Computed values

We ran r²SCAN+rVV10 on CdBr2Cl3 (P1) (no spin) and found that its enthalpy of formation is -0.7 eV atom⁻¹.
When Pd5CuZn2 (Pbam) is calculated with DFT (r2SCAN), the enthalpy of formation is -0.4 eV atom⁻¹.